DFT results

We ran r2SCAN meta-GGA on RhYGe [Pnma, no. 62] and found that its volume of the unit cell (12 atoms) is 224.6 Å³ and its volume per atom is 18.72 Å³.
When ScCu2YO4 [P-3m1, no. 164] is calculated with r2SCAN meta-GGA, the volume of the unit cell is 112.3 Å³ and the number of formula units Z is 1.
We ran OFR2 on TiZr2Al [P4/mmm, no. 123] and found that its volume of the unit cell is 78.18 Å³ and its number of formula units Z is 1.
When SnTeSeO8 [P3m1] is calculated with PBE+D3(BJ), the volume of the unit cell is 173.5 Å³, the number of atoms in the cell is 11 and the volume per atom is 15.78 Å³.
When ZrTi3Fe4H4 [Fmm2] is calculated with r2SCAN meta-GGA (remark: doubtful: the cells may be in different spin or electronic states, so their differences needn't come from the stated change), the volume of the unit cell is 467.9 Å³ and the number of atoms in the cell is 48.
We ran DFT (PBE) on Cs3KAg2Sb2 [Pm] and found that its volume of the unit cell is 335.0 Å³, its number of formula units Z is 1 and its volume per atom is 41.88 Å³.
When InRu2Hf [P4/mmm, no. 123] is calculated with DFT-LDA, the volume of the unit cell (Z = 1) is 63.08 Å³.
When NiRhMo6 [Pm-3, no. 200] is calculated with rev-vdW-DF2, the volume of the unit cell is 118.5 Å³ and the number of atoms in the cell is 8.
We ran DFT-LDA on SrPbHfTiO6 [I-4] and found that its volume of the unit cell is 248.3 Å³ and its number of formula units Z is 2.
When RuFeO4 [I4_1md, no. 109] is calculated with r²SCAN+U, the volume of the unit cell is 252.5 Å³ and the number of formula units Z is 4.
We ran WC on MgRh2NiC [P4/mmm] and found that its volume of the unit cell is 61.59 Å³, its number of formula units Z is 1 and its volume per atom is 12.32 Å³.
When bcc V is calculated with optB88-vdW, the volume of the unit cell (2 atoms) is 26.70 Å³.
We ran r2SCAN meta-GGA on Ir2CaO6 [P-31m, no. 162] and found that its volume of the unit cell is 115.8 Å³ and its number of atoms in the cell is 9.
When Bi2AlGa [P3m1, no. 156] is calculated with PET-OMat-S (machine-learned potential), the volume of the unit cell is 135.3 Å³ and the number of atoms in the cell is 4.
When AlNaSe2 [C2, no. 5] is calculated with DFT (PBEsol), the volume of the unit cell (Z = 4) is 587.0 Å³.
We ran DFT (PBEsol) on PdPt5Cu2 [I4/mmm] and found that its volume of the unit cell (Z = 2) is 225.1 Å³.